Calculated properties

LAK predicts that FrRb2Ag3Bi2 [R-3m, rhombohedral] has a unit cell volume (hexagonal axes) of 937.6 Å³ and a number of formula units Z of 3.
r²SCAN predicts that Na2AgCl3 [I4/mmm] has a unit cell volume of 261.0 Å³, a number of formula units Z of 2 and a volume per atom of 21.75 Å³.
MACE-MPA-0 (machine-learned potential) predicts that tetragonal rutile tin dioxide has a unit cell volume (Z = 2) of 75.21 Å³ and a volume per atom of 12.53 Å³.
r²SCAN predicts that K2Al2H2O3 [C2/m, monoclinic] has a unit cell volume (36 atoms) of 551.9 Å³ and a volume per atom of 15.33 Å³.
HSE06 predicts that HfZn3 [I4/mmm, tetragonal] has a unit cell volume (8 atoms) of 129.8 Å³.
r²SCAN gives HfZr2AlC [Cmc21, orthorhombic] a unit cell volume (20 atoms) of 357.8 Å³.
SevenNet-l3i5 (machine-learned potential) predicts that tellurium dioxide [P43212, tetragonal] has a unit cell volume of 188.8 Å³ and a number of formula units Z of 4.
r²SCAN predicts that Ba3ScTi2O9 [P-3m1, trigonal] has a unit cell volume of 200.7 Å³, a number of formula units Z of 1 and a volume per atom of 13.38 Å³.
r²SCAN gives SrCoMoN3 [P21, monoclinic] a unit cell volume (12 atoms) of 168.5 Å³.
PBEsol gives Ni2CuIn [Pmmn, orthorhombic] a unit cell volume of 102.3 Å³ and a number of formula units Z of 2.
r2SCAN+rVV10 gives Hf2TiTe4 [C2/m, monoclinic] a unit cell volume (Z = 2) of 362.7 Å³.
SevenNet-0 (machine-learned potential) predicts that SrAl2ZrO6 [P4/mmm] has a unit cell volume of 103.8 Å³, a number of atoms in the cell of 10 and a volume per atom of 10.38 Å³.